First-principles data

| compound | symmetry | functional | cell volume V [Å³] | number of formula units Z |
|---|---|---|---|---|
| Sn₂MnLiO₆ | C2/m | r2SCAN+U | 252.8 | 2 |